| compound | symmetry | system | method | remark | theoretical band gap [eV] | measured |
|---|---|---|---|---|---|---|
| LaNiSb | P63/mmc | (11-20) surface, 8.7 Å film | PBEsol+DMFT | - | 0.0 | - |
| β-As2Te3 | R-3m | +1.5% biaxial strain in the (0001) plane | HSE06+D3 | - | 0.3 | unstrained As2Te3 (C2/m): band gap 1.0 eV (298 K) |
| KLi2AsBr6 | R-3 | - | hybrid DFT (HSE06) | - | 4.0 | - |
| Au6Ge5 | C2/m | lattice parameters set to Au6Sn5 values | HSEsol | - | 0.0 | - |
| spinel Mg2SiO4 | - | uniaxial [111] strain of +3%, laterally clamped | DFT (LDA) | - | 4.9 | unstrained Mg2SiO4 (forsterite, Pnma): band gap 8.7 eV (300 K, normal-incidence specular reflectance) |
| PdPt2Sb2 | R-3m | uniaxial [11-20] strain of -2% | PBEsol+DMFT | - | 0.0 | - |
| C13H8N4O | P-1 | - | hybrid DFT (HSE06) | - | 4.2 | - |
| alpha-TeO2 | P4_12_12 | - | HSE12 | - | 4.5 | optical gap 3.75 eV (α) |
| BaCaPb | Pnma | at 3 GPa | PBEsol+D3 | - | 0.2 | - |
| RhPtSn4 | P4/mmm | - | DFT (r2SCAN) | - | 0.0 | - |
| Pd2RhSn | I-4m2 | - | DFT (r2SCAN) | - | 0.0 | - |
| (001)-oriented AuAsTe surface | C2/m | 19.7 Å thick film | DFT-PBEsol | - | 0.0 | - |
| MnNpBr6 | R-3 | - | r2SCAN+U+rVV10 | - | 1.3 | - |
| Mg2GeO4 | I-42m | - | GW (G0W0 from HSE06) | - | 6.8 | Mg2GeO4 (spinel, Fd-3m): optical gap 5.1 eV (film, spectroscopic ellipsometry) |
| Ag6SiO4(SeO4) | I4_1/amd | - | hybrid DFT (HSE06) | - | 0.8 | - |
| CsKLiBi | R3m | - | hybrid DFT (HSE06) | - | 0.3 | - |
| C6H5K2NaO7 | P-1 | - | hybrid DFT (HSE06) | - | 6.2 | - |
| Ac3Cu2CmO8 | P4mm | - | hybrid DFT (HSE06) | - | 0.9 | - |
| Sr2CuTaO6 | C2/m | - | DFT (r2SCAN) | - | 0.5 | - |
| Cd2ZnTe3 | Cc | - | hybrid DFT (HSE06) | - | 1.8 | - |
| Na5EuTaP4 | Cc | - | hybrid DFT (HSE06) | - | 1.4 | - |
| BaSrCuGe | - | (11-20) film, about 9 Å thick (on the ordered crystal's own axes), with Ca for the outermost Ba | DFT (r2SCAN) | doubtful: so small a gap may close between the k-points | 0.0 | - |
| ScIn2N3 | P-3m1 | under biaxial strain of -0.5% in the (0001) plane | QSGW | - | 2.4 | - |
| PbCdAl2Hf9N6 | P3m1 | - | DFT-PBEsol | - | 0.0 | - |